* Ti₁₀C₉ (titanium carbide) in C2/c: DFT-r2SCAN Ti 3d projected DOS at the Fermi level (states/eV per Ti atom) 0.38, C 2p projected DOS at the Fermi level (states/eV per C atom) 0.083
* FeV₂S₄ (iron vanadium sulfide) in C2/m: DFT-r2SCAN Fe 3d projected DOS at the Fermi level (states/eV per Fe atom) 0.51, V 3d projected DOS at the Fermi level (states/eV per V atom) 0.22, S 3p projected DOS at the Fermi level (states/eV per S atom) 0.039